First-principles data

| Crystal | Space group | System | Functional | Remark | Effective mass of electrons [m_0] |
|---|---|---|---|---|---|
| C18H14N2S4 | P21/c | - | rVV10 | - | 2.72 |
| Sc2In3AlN6 | Cmmm, no. 65 | - | EV93 | - | 0.15 |
| CsKI2O6 | Pm | +1.5% biaxial strain in the (001) plane | r²SCAN | - | 0.62 |
| LiSm2FeO6 | R-3, no. 148 | - | r²SCAN+U | - | 3.40 |
| alpha-silver gallium oxide | R-3m, no. 166 | - | r²SCAN | - | 0.35 |
| CsAuSe3 | C2/c, no. 15 | - | r²SCAN+rVV10 | - | 0.41 |
| SrLa2SnO6 | R-3, no. 148 | - | LAK | - | 0.53 |
| BaInP | P3m1, no. 156 | - | r²SCAN | doubtful: two programs disagree under PBEsol | 0.85 |